First-principles data

Bi(0001) deposited on Mg-terminated KMgF₃(001) / r²SCAN+rVV10 with HSE06 band edges / barrier height Φ_Bn 4.91 eV
Cu₃Sn(100) contact to Ta₂O₅(100) / r²SCAN+rVV10 with HSE06 band edges (remark: this method failed a lab check: a barrier's change between two metals on one substrate) / barrier height Φ_Bn 0.50 eV / barrier height Φ_Bp 4.19 eV